Computed values

| compound | symmetry | theory | complexity factor with 10²⁰ holes per cm³ at 600 K |
|---|---|---|---|
| lutetium bismuthide | P-6m2, no. 187 | Boltzmann transport at a constant relaxation time (r2SCAN's bands fitted to HSE06's, with spin-orbit coupling) | 11.0 |